DFT results

r2SCAN predicts that Zn5Al in Amm2 has a volume of the conventional unit cell of 179.3 Å³ and a number of atoms in the cell of 12.
PBE predicts that ZrCuInBi in P4/nmm has a volume of the conventional unit cell of 171.1 Å³ and a number of formula units Z of 2.
PBEsol gives TiSiO4 in Imm2 a volume of the conventional unit cell (Z = 4) of 505.6 Å³ and a volume per atom of 21.07 Å³.
SCAN gives GaB3As3Sb in P3m1 a volume of the conventional unit cell (Z = 1) of 134.9 Å³ and a volume per atom of 16.86 Å³.
r2SCAN+rVV10 gives La3SiBr3 in I4132 a volume of the conventional unit cell (Z = 8) of 1803 Å³.
SevenNet-0 (machine-learned potential) predicts that Cd2HgZnSe4 in P3m1 has a volume of the conventional unit cell of 228.6 Å³, a number of formula units Z of 1 and a volume per atom of 28.57 Å³.
HSE06 predicts that Sr2Ag4ZnGe3 in P-4m2 has a volume of the conventional unit cell (10 atoms) of 219.8 Å³.
r2SCAN+rVV10 predicts that GeV2O7 in C2/m has a volume of the conventional unit cell (40 atoms) of 427.2 Å³.
LAK gives In2Al5P6As in R3m a volume of the conventional unit cell (hexagonal axes, 42 atoms) of 956.5 Å³.
r2SCAN gives Sm2BeGa2O7 in P-421m a volume of the conventional unit cell (Z = 2) of 299.5 Å³.
HSEsol predicts that Ba2SbBr in Fm-3m has a volume of the conventional unit cell (16 atoms) of 559.0 Å³.
r2SCAN gives CaCrO2 in P4/mmm (remark: not the ground state) a volume of the conventional unit cell of 48.42 Å³ and a number of atoms in the cell of 4.
HSE06 predicts that Na2Li2SrP2 in R-3m has a volume of the conventional unit cell (hexagonal axes, 21 atoms) of 436.0 Å³ and a volume per atom of 20.76 Å³.
PBEsol gives Ag2CdTiSSe3 in Amm2 a volume of the conventional unit cell of 795.9 Å³ and a number of formula units Z of 4.
r2SCAN+rVV10 gives AuWSe3 in C2/m a volume of the conventional unit cell (120 atoms) of 2670 Å³.
SevenNet-0 (machine-learned potential) predicts that TaVC in P31m has a volume of the conventional unit cell of 114.4 Å³ and a number of formula units Z of 3.